compound	cell volume V (lab-measured) [Å³]
Nb (cubic, Im-3m, 2 atoms per cell)	36